Calculations on the AlGaN₂(0001̄)–ZrRu₂ interface with r²SCAN with HSE06 band edges (remark: this method failed its lab check) yield an n-type Schottky barrier height of 1.29 eV and a p-type Schottky barrier height of 2.89 eV.
Calculations on Tl₂Ag₂PaSe₄ in C2/m, no. 12 with r²SCAN+rVV10 yield a per-atom electron population of the occupied Pa(5f) states of 1.9, a VBM-referenced center of mass of the occupied Pa 5f partial DOS of -0.94 eV, a per-atom electron population of the occupied Se(4p) states of 4.5 and a VBM-referenced center of mass of the occupied Se 4p partial DOS of -3.26 eV.